{"compound": "Bi2CdTe4", "space_group": "R-3m", "method": "r2SCAN with spin-orbit coupling", "band gap by r2SCAN with spin-orbit coupling [eV]": 0.11, "topological band gap by r2SCAN [eV]": 0.11}